DFT results

NiAs-type NiTe in P63/mmc; r2SCAN+rVV10; shear modulus μ 36 GPa; elastic modulus 98 GPa
YMnPt6 in P4/mmm; r2SCAN; shear modulus μ 76.3 GPa; elastic modulus 203 GPa; Poisson ratio 0.33; ρ_calc 16.9 g/cm^3; bulk modulus B 202 GPa; A^U 0.35
Sc3ZrSn in P21/m; r2SCAN; shear modulus μ 41.2 GPa; elastic modulus 105 GPa; Poisson ratio 0.27; ρ_calc 5.00 g/cm^3; bulk modulus B 75.7 GPa; A^U 0.22
HfNb8B12 in Immm; r2SCAN; shear modulus μ 219 GPa; elastic modulus 521 GPa; Poisson ratio 0.19; ρ_calc 7.88 g/cm^3; bulk modulus B 278 GPa; A^U 0.11
Ag2MgSiSe4 in Pc; r2SCAN+rVV10; shear modulus μ 14 GPa; elastic modulus 37 GPa
SrLa3Co8P8 in P4/mmm; r2SCAN; shear modulus μ 57.3 GPa; elastic modulus 147 GPa; Poisson ratio 0.28; ρ_calc 6.32 g/cm^3; bulk modulus B 109 GPa; A^U 1.5
Sc2Ti2O7 in C2/m; r2SCAN; shear modulus μ 52 GPa; elastic modulus 139 GPa
Cu2MgAlTe4 in I-42m; r2SCAN+rVV10; shear modulus μ 12.7 GPa; elastic modulus 35.3 GPa; Poisson ratio 0.39; ρ_calc 5.11 g/cm^3; bulk modulus B 52.8 GPa; A^U 0.73
Sr3MgAu3 in C2/m; r2SCAN; shear modulus μ 17.1 GPa; elastic modulus 45.0 GPa; Poisson ratio 0.31; ρ_calc 7.31 g/cm^3; bulk modulus B 39.2 GPa; A^U 0.69
Mn4MoN5 in I4/m; r2SCAN; shear modulus μ 119 GPa; elastic modulus 303 GPa
β-V2O5 in P21/m; r2SCAN+rVV10; shear modulus μ 48 GPa; elastic modulus 115 GPa
Al2Ge2O7 in P1; PBEsol; shear modulus μ 95 GPa; elastic modulus 240 GPa
Mg2CoWO6 in P21/c; r2SCAN+U; shear modulus μ 75.9 GPa; elastic modulus 196 GPa; Poisson ratio 0.29; ρ_calc 6.23 g/cm^3; bulk modulus B 152 GPa; A^U 0.27
ScZr5Zn4 in P4/mmm; r2SCAN; shear modulus μ 46.8 GPa; elastic modulus 122 GPa; Poisson ratio 0.30; ρ_calc 6.49 g/cm^3; bulk modulus B 101 GPa; A^U 1.2
Sc4Rh2PtZn in R-3m; r2SCAN; shear modulus μ 51.4 GPa; elastic modulus 136 GPa; Poisson ratio 0.33; ρ_calc 7.77 g/cm^3; bulk modulus B 130 GPa; A^U 0.04
CaRh2O4 in Fd-3m; r2SCAN; shear modulus μ 29.9 GPa; elastic modulus 84.9 GPa; Poisson ratio 0.42; ρ_calc 5.90 g/cm^3; bulk modulus B 175 GPa; A^U 6.2